## rhombohedral TaNb6Co6 (space group R-3m, No. 166)
r²SCAN results
convex hull distance ΔE_hull: 34 meV per atom
cohesive energy per atom: 5.86 eV/atom
N(E_F): 0.91 per eV per atom
unenhanced Sommerfeld coefficient γ: 27.8 mJ/(mol K²)
D_calc: 9.77 g/cm^3
E_form (SOC): -0.101 eV/atom

## tetragonal SrPtAuGa2 (space group P4/nmm, No. 129)
r²SCAN results
convex hull distance ΔE_hull: 26 meV per atom
cohesive energy per atom: 4.09 eV/atom
N(E_F): 0.48 per eV per atom
unenhanced Sommerfeld coefficient γ: 5.60 mJ/(mol K²)
D_calc: 10.02 g/cm^3
E_form (SOC): -0.774 eV/atom

## non-crystalline Zn0.56Ge0.24In0.2O1.34
r2SCAN+rVV10 results
remark: a learned potential made the glass
vibrational entropy S_vib at room temperature: 2.65 k_B per atom
zero-point energy: 64.3 meV per atom

## hexagonal CsGdS2 (space group P63/mmc, No. 194)
r2SCAN+rVV10 results
isochoric heat capacity C_V at T = 50 K: 37.2 J/(mol K)
isochoric heat capacity C_V at T = 100 K: 67.6 J/(mol K)
isochoric heat capacity C_V at T = 200 K: 89.2 J/(mol K)
isochoric heat capacity C_V at T = 298 K: 94.8 J/(mol K)
isochoric heat capacity C_V at T = 600 K: 98.4 J/(mol K)
isochoric heat capacity C_V at T = 1000 K: 99.2 J/(mol K)